crystal, symmetry, theory, remark, result
AgLa2Pt4Sb3, P-4m2, DFT-r2SCAN, -, EFG Vzz (Ag) 6.10 ×10²¹ V/m²; η of the EFG at Ag 0.00
BaIrCuZn, R3m, DFT-r2SCAN, -, C11 150 GPa; C12 74.8 GPa; C13 25.3 GPa; C33 105 GPa; C44 11.0 GPa; C14 0.4 GPa
Sc2InAlN4, P4/mmm, r²SCAN+D3(BJ)-ATM, -, E_f -1.37 eV per atom
AlFeIrNb, F-43m, r²SCAN+rVV10, doubtful: it includes the strain energy of another functional's geometry, E_f -0.51 eV per atom